Computed values

Within DFT (r2SCAN), Ac₂CuUS₆ (space group #12) is found to have a convex hull distance ΔE_hull of 101 meV/atom, an atomisation energy per atom of 5.24 eV atom⁻¹, a mass density of 6.51 g/cm^3 and an E_form (SOC) of -1.834 eV atom⁻¹.